Computed values

Within MACE-MPA-0 (machine-learned potential), HgCdC2O6 (space group R-3) is found to have a cell volume V (hexagonal axes) of 373.7 Å³ and a number of formula units Z of 3.